Hf2NbCN2 (space group I4/mmm) / PBEsol / bulk resistivity × MFP, basal plane 6.839 10⁻¹⁶ Ω m² / ρ0λ along c 27.35 10⁻¹⁶ Ω m² / isotropic Poisson ratio (VRH) 0.240 / longitudinal acoustic velocity (polycrystalline average) 6.637 km/s / transverse sound velocity vt of the polycrystalline aggregate 3.882 km/s / elastic Debye temperature θD 570.5 K
CaSe₅Zn₄ (space group I4̄m2) / HSE06 / calculated band-gap energy 2.3 eV
AlGe₂In₃La₃ (space group P6̄2m) / r2SCAN / Ge 4p partial density of states at the Fermi level per eV per Ge atom 0.13
InₓGa₁₋ₓAs (x = 0.3125)–AlAs heterointerface, strained to GaAs (001) / HSE06 + SOC / barrier height for electrons going from the first layer to the second layer 0.400 eV / barrier height for holes going from the first layer to the second layer 0.693 eV / calculated band gap of the first layer 0.878 eV / calculated band gap of the second layer 1.97 eV
Al₃Ga₂InP₆ (space group P4̄m2) / r2SCAN / lowest zone-center optical phonon frequency (negative if imaginary) 64.93 cm^-1 / directionally averaged lattice thermal conductivity κL at 300 K 32.77 W/m-K / phonon thermal conductivity perpendicular to the c-axis at 300 K 38.98 W/m-K / c-axis component of the lattice thermal conductivity tensor at 300 K 20.35 W/m-K / κl,avg (300 K, no isotope scattering) 33.30 W/m-K
Ca₃N₆Nb₂Zr (space group C2/m) / r2SCAN / Re(ε) at 633 nm 4.8 / imaginary part of the dielectric function at 633 nm 0.98
orthorhombic GaLuO₃ / r2SCAN + SOC / spin splitting of the valence band 0.00 meV / valence-band spin-splitting coefficient α 0.00 eV Å / spin-orbit-induced spin splitting in the conduction band 0.00 meV / conduction-band spin-splitting coefficient α 0.00 eV Å
ZnAlAsSe (space group R3m) / r2SCAN / first moment of the normalized zinc partial phonon density of states 143 cm^-1 / first moment of the normalized aluminum partial phonon density of states 307 cm^-1 / first moment of the normalized arsenic partial phonon density of states 180 cm^-1 / first moment of the normalized selenium partial phonon density of states 158 cm^-1